First-principles data

When CoRhAs (space group P-62m, hexagonal) is calculated with MACE-MPA-0 (machine-learned potential), the unit cell volume (Z = 3) is 125.4 Å³ and the volume per atom is 13.94 Å³.